- cadmium zinc sulfide CdZn$_{3}$S$_{4}$ (Amm2), +0.8% biaxial strain in the (001) plane: LDA energy relative to the unstrained structure 0.557 meV per atom, direction-averaged in-plane stress σ$_{ip}$ (positive for tension) 0.646 GPa
- RbKC$_{2}$O$_{2}$ (Cmcm), +1.5% uniaxial strain along [010]: PBEsol energy relative to the unstrained structure 0.802 meV per atom, σ (uniaxial, tension positive) 1.144 GPa
- magnesium zinc oxide Mg$_{3}$ZnO$_{4}$ (Pmmm), -3% uniaxial strain along [010]: PET-OMAD-S+D3(BJ) (machine-learned potential) energy relative to the unstrained structure 7.444 meV per atom, σ (uniaxial, tension positive) -8.966 GPa
- TiAu$_{4}$ intermetallic (I4/m), +2.4% biaxial strain in the (110) plane, other dimensions held: PET-OMAD-S (machine-learned potential) energy relative to the unstrained structure 19.84 meV per atom, direction-averaged in-plane stress σ$_{ip}$ (positive for tension) 7.529 GPa